r2SCAN predicts that LiBiC2O6 (No. 148) has an electron DOS mass m_de of 4.3 mₑ, a N_C (300 K) of 2.3e+20 per cm³, an energy separation between the two lowest conduction bands of 0.66 eV, a hole mass of 3.2 mₑ, a m*_DOS,h of 15 mₑ and a valence band effective density of states N_v at room temperature of 1.5e+21 per cm³.
r2SCAN+rVV10 predicts that C9H17NO6 (No. 4) has an electron DOS mass m_de of 9.0 mₑ, a N_C (300 K) of 6.8e+20 per cm³, an energy separation between the two lowest conduction bands of 0.00 eV, a hole mass of 7.7 mₑ, a m*_DOS,h of 10 mₑ and a valence band effective density of states N_v at room temperature of 8.3e+20 per cm³.
r2SCAN gives MoSrO4 (No. 14) an electron DOS mass m_de of 10 mₑ, a N_C (300 K) of 7.9e+20 per cm³, an energy separation between the two lowest conduction bands of 0.00 eV, a hole mass of 10 mₑ, a m*_DOS,h of 14 mₑ and a valence band effective density of states N_v at room temperature of 1.4e+21 per cm³.
r2SCAN+U predicts that Li2CeCoF8 (Cmmm) has an electron DOS mass m_de of 40 mₑ, a N_C (300 K) of 6.4e+21 per cm³, an energy distance to the next-lowest conduction band with the same spin orientation of 0.15 eV, a spin splitting between the conduction band edges of 0.01 eV, a m*_DOS,h of 17 mₑ and a valence band effective density of states N_v at room temperature of 1.8e+21 per cm³.
r2SCAN predicts that SnCa2O2Se2 (No. 12) has an electron DOS mass m_de of 2.2 mₑ, a N_C (300 K) of 8.4e+19 per cm³, an energy separation between the two lowest conduction bands of 2.49 eV, a hole mass of 0.66 mₑ, a m*_DOS,h of 1.5 mₑ and a valence band effective density of states N_v at room temperature of 4.5e+19 per cm³.
r2SCAN+U gives NiCaH3BP2O10 (No. 15) an electron DOS mass m_de of 28 mₑ, a N_C (300 K) of 3.6e+21 per cm³, an energy distance to the next-lowest conduction band with the same spin orientation of 0.01 eV, a hole mass of 14 mₑ, a m*_DOS,h of 13 mₑ and a valence band effective density of states N_v at room temperature of 1.2e+21 per cm³.
r2SCAN+rVV10 predicts that CoGd7I12 (No. 1) has an electron DOS mass m_de of 8.2 mₑ, a N_C (300 K) of 5.9e+20 per cm³, an energy distance to the next-lowest conduction band with the same spin orientation of 0.04 eV, a spin splitting between the conduction band edges of 0.06 eV, a hole mass of 3.8 mₑ and a m*_DOS,h of 3.2 mₑ.
r2SCAN predicts that Y10Ta4O25 (Pm) has an electron DOS mass m_de of 1.1 mₑ, a N_C (300 K) of 2.8e+19 per cm³, an energy separation between the two lowest conduction bands of 0.05 eV, a hole mass of 6.4 mₑ, a m*_DOS,h of 3.3 mₑ and a valence band effective density of states N_v at room temperature of 1.5e+20 per cm³.
r2SCAN gives MgTl2SiS4 (No. 121) an electron DOS mass m_de of 0.38 mₑ, a N_C (300 K) of 5.8e+18 per cm³, an energy separation between the two lowest conduction bands of 2.65 eV, a hole mass of 0.80 mₑ, a m*_DOS,h of 1.4 mₑ and a valence band effective density of states N_v at room temperature of 4e+19 per cm³.
r2SCAN+rVV10 predicts that NaCeTe2 (R-3m) has an electron DOS mass m_de of 22 mₑ, a N_C (300 K) of 2.7e+21 per cm³, an energy distance to the next-lowest conduction band with the same spin orientation of 0.00 eV, a m*_DOS,h of 29 mₑ, a valence band effective density of states N_v at room temperature of 3.9e+21 per cm³ and an E(VB) − E(VB−1) in the spin channel of the valence-band maximum of 0.80 eV.
r2SCAN+rVV10 gives PuFr2O2Cl4 (No. 12) an electron DOS mass m_de of 10 mₑ, a N_C (300 K) of 8.2e+20 per cm³, an energy distance to the next-lowest conduction band with the same spin orientation of 0.15 eV, a spin splitting between the conduction band edges of 0.32 eV, a hole mass of 4.1 mₑ and a m*_DOS,h of 2.8 mₑ.
r2SCAN gives Dy2C3O9 (No. 199) an electron DOS mass m_de of 12 mₑ, a N_C (300 K) of 1.1e+21 per cm³ and an energy separation between the two lowest conduction bands of 0.00 eV.
r2SCAN predicts that InCdYS4 (No. 74) has an electron DOS mass m_de of 0.20 mₑ, a N_C (300 K) of 2.2e+18 per cm³, an energy separation between the two lowest conduction bands of 0.37 eV, a hole mass of 1.1 mₑ, a m*_DOS,h of 1.9 mₑ and a valence band effective density of states N_v at room temperature of 6.8e+19 per cm³.
r2SCAN+rVV10 gives C32H28Br2CuN4 (No. 2) an electron DOS mass m_de of 11 mₑ, a N_C (300 K) of 9.1e+20 per cm³, an energy distance to the next-lowest conduction band with the same spin orientation of 1.76 eV, a spin splitting between the conduction band edges of 1.77 eV, a m*_DOS,h of 9.9 mₑ and a valence band effective density of states N_v at room temperature of 7.9e+20 per cm³.
r2SCAN+rVV10 gives C11H15N5O3 (No. 2) an electron DOS mass m_de of 8.2 mₑ, a N_C (300 K) of 5.9e+20 per cm³, an energy separation between the two lowest conduction bands of 0.05 eV, a hole mass of 37 mₑ, a m*_DOS,h of 14 mₑ and a valence band effective density of states N_v at room temperature of 1.4e+21 per cm³.
r2SCAN+rVV10 gives TaK3S4 (No. 62) an electron DOS mass m_de of 3.1 mₑ, a N_C (300 K) of 1.4e+20 per cm³, an energy separation between the two lowest conduction bands of 0.00 eV, a hole mass of 2.5 mₑ, a m*_DOS,h of 2.3 mₑ and a valence band effective density of states N_v at room temperature of 8.7e+19 per cm³.